Calculated properties

Compound  Symmetry  System  Functional  Remark  Result
ZnSnSbP  Cc  hole-type charge carriers  r²SCAN + spin-orbit coupling  The undoped crystal's own electrons and holes change the coefficient by 10 μV/K or more up to 10¹⁸ per cm³ at 600 K and up to 10¹⁹ at 900 K, and the second set's often at heavier doping and lower temperature too. Those values hang on the gap, and on giving electrons and holes the same relaxation time. r2SCAN usually makes a gap too narrow. HSE06 gives these bands a gap of 0.91 eV  largest ratio of power factor to scattering time at 300 K with a thermopower of at least 100 μV/K in magnitude 4.0 ×10¹⁰ W/(m K² s); largest ratio of power factor to scattering time at 600 K with a thermopower of at least 100 μV/K in magnitude 19 ×10¹⁰ W/(m K² s); largest ratio of power factor to scattering time at 900 K with a thermopower of at least 100 μV/K in magnitude 44 ×10¹⁰ W/(m K² s)
Nd2SnS5  Pbam  -  r²SCAN shifted to the HSE06 gap  -  index of refraction for a-polarized light (589 nm) 3.29; refractive index for 589 nm light polarised parallel to the b-axis 3.21; refractive index for 589 nm light polarised parallel to the c-axis 3.08